DFT results

With PET-OMat-S+D3(BJ) (machine-learned potential), we obtain for Te2Se (C2) a volume of the conventional unit cell of 175.1 Å³, a number of formula units Z of 2 and a volume per atom of 29.18 Å³.

With DFT-LDA, we obtain for SrTiO3 (P4mm) a volume of the conventional unit cell (5 atoms) of 57.67 Å³.